Calculated properties

Compound; Symmetry; Functional; Reflectance dip wavelength [nm]; Reflectance at the local minimum of the reflection spectrum [%]
Hf₃AuN; Cmcm; DFT-r2SCAN; 670; 48
Cu₃ZnFe₄O₁₂; Im3̄; r²SCAN+U; 560; 26
MgPt2Zn2Ga2; R-3m; DFT-r2SCAN; 460; 43
LaAgAuAl2; I-4m2; DFT-r2SCAN; 390; 27
CeNi2Al3; P6/mmm; DFT-r2SCAN; 520; 42
Y₅Ga₂Bi; I4/mcm; DFT-r2SCAN; 460; 35
Y6PdZn5; Immm; DFT-r2SCAN; 400; 42
Sc₄Ru₃Cu; P4/mmm; DFT-r2SCAN; 440; 40
SrMgZnSn₂; P4/nmm; DFT-r2SCAN; 700; 44
BaSr₂CaPt; P4/mmm; DFT-r2SCAN; 420; 34
Pt₂RhGa; P4/mmm; DFT-r2SCAN; 650; 54
InRh₄Te₈; F4̄3m; r²SCAN+rVV10; 690; 40